First-principles data

At the r²SCAN+rVV10 level, rhombohedral GeTe(11-20) with a trigonal SiO2(10-11) overlayer, coincidence cell 2 shows a shortest nearest-neighbour distance across the interface of 1.80 Å.